First-principles data

Compound & Symmetry & Method & Remark & Result \\
\hline
BiSbO$_2$I$_2$ & Cm & r2SCAN+rVV10 & - & cell volume (12 atoms) 294.8 Å³ \\
shandite-type Pb$_2$Rh$_3$S$_2$ & - & DFT (PBE) & - & cell volume V (hexagonal axes, 21 atoms) 410.6 Å³ \\
Ge$_7$Sb & R3m & HSE06 hybrid DFT & doubtful & unit cell volume (hexagonal axes) 490.8 Å³; number of atoms in the cell 24; volume per atom 20.45 Å³ \\
NH$_4$MgF$_3$ & I4/mcm & r2SCAN meta-GGA & - & volume of the conventional unit cell (Z = 4) 265.7 Å³ \\
La$_6$SbPO$_6$ & Cm & MACE-MPA-0 (machine-learned potential) & - & conventional cell volume (28 atoms) 601.2 Å³; volume per atom 21.47 Å³ \\
intermetallic Sc$_2$HfGa & P4/mmm & DFT (PBEsol) & - & unit cell volume (4 atoms) 81.12 Å³ \\
barium silver tin arsenide (Ba$_2$Ag$_4$SnAs$_3$) & P$\bar{4}$m2 & DFT (PBEsol) & - & unit cell volume (Z = 1) 232.6 Å³ \\
Zn$_5$Hg$_3$S$_5$Se$_3$ & P3m1 & PET-MAD-S 1.6 (machine-learned potential) & - & volume of the conventional unit cell 369.0 Å³; number of formula units Z 1; volume per atom 23.06 Å³ \\
intermetallic Sc$_3$MgNi$_2$ & P4/mmm & r2SCAN meta-GGA & - & cell volume V (Z = 1) 110.1 Å³; volume per atom 18.35 Å³ \\
Ni3InN & Pm-3m & MACE-MPA-0 (machine-learned potential) & - & volume of the unit cell (5 atoms) 58.48 Å³; volume per atom 11.70 Å³ \\
iron molybdenum sulfide (Fe$_3$Mo$_2$S$_3$) & Imm2 & r2SCAN meta-GGA & - & unit cell volume 233.4 Å³; number of formula units Z 2; volume per atom 14.59 Å³ \\
ordered ReSSe$_{0.5}$Te$_{0.5}$ & P3m1 & PBE+D3(BJ) & - & cell volume V 114.1 Å³; number of atoms in the cell 6 \\